1. monoclinic Mg2MnTe3 in Cc: r²SCAN+rVV10 compression modulus 40 GPa
2. orthorhombic Ca2LaZn4 in Immm: r²SCAN compression modulus 41 GPa
3. tetragonal W3NbGeSi7 in P4mm: PBEsol compression modulus 215 GPa
4. Ti4GeC2P in P-6m2: r²SCAN compression modulus 177 GPa
5. triclinic C20H16MnN6O10 in P-1: r²SCAN+rVV10 compression modulus 20 GPa
6. monoclinic Ta12MoO33 in C2: r²SCAN compression modulus 189 GPa
7. orthorhombic YCu2 in Imma: vdW-DF3-opt2 compression modulus 90 GPa
8. rhombohedral AlCoF6 in R-3: PBEsol compression modulus 33 GPa
9. alpha-CuV2O6 in P-1: r²SCAN+rVV10 compression modulus 97 GPa
10. tetragonal LaY3O in P4/mmm: PBEsol compression modulus 63 GPa
11. monoclinic Y3ScS6 in P21/m: r²SCAN compression modulus 80 GPa
12. YPdAu4 in R3m: r²SCAN compression modulus 134 GPa
13. BaAl2As2 in P21/c: r²SCAN+rVV10 compression modulus 45 GPa
14. tetragonal La2Ni4AlSi3 in P4mm: r²SCAN compression modulus 113 GPa
15. tetragonal LuFeNS in P4/mmm: r²SCAN (remark: not the ground state) compression modulus 125 GPa
16. tetragonal Cu2InGaTe4 in I-42m: r²SCAN+rVV10 compression modulus 55 GPa
17. Rb2AlH5 in P4/mmm: PET-OMAD-S (machine-learned potential) compression modulus 18 GPa
18. monoclinic Fe9Co2 in C2/m: r²SCAN compression modulus 187 GPa
19. Sr3NF3 in Pm-3m: r²SCAN compression modulus 65 GPa
20. orthorhombic HfSnSe4 in Pmc21: r²SCAN+rVV10 compression modulus 32 GPa
21. half-Heusler HfOsTe: r²SCAN+rVV10 compression modulus 172 GPa
22. hexagonal ScAlSi in P-62m: r²SCAN compression modulus 102 GPa
23. rhombohedral LaPd2Ga in R-3m: r²SCAN compression modulus 92 GPa
24. orthorhombic YZrAg in Cmcm: r²SCAN compression modulus 76 GPa
25. L21 TaNi2Ga: PET-OMAD-S (machine-learned potential) compression modulus 198 GPa
26. MgCdZn2O4 in I-4m2: MACE-MPA-0 (machine-learned potential) compression modulus 148 GPa
27. hexagonal Ta2TiB6 in P6/mmm: SevenNet-0 (machine-learned potential) compression modulus 309 GPa
28. Y3Ru2Ge4 in C2/m: r²SCAN compression modulus 109 GPa
29. orthorhombic TiNi2Pd3 in Cmmm: r²SCAN compression modulus 189 GPa
30. tetragonal CuAg2In in I4/mmm: MACE-MPA-0 (machine-learned potential) compression modulus 81 GPa
31. orthorhombic ZrGeSeTe3 in Cmc21: PET-OMat-S+D3(BJ) (machine-learned potential) compression modulus 33 GPa
32. Nb4Au in Fmmm: r²SCAN compression modulus 177 GPa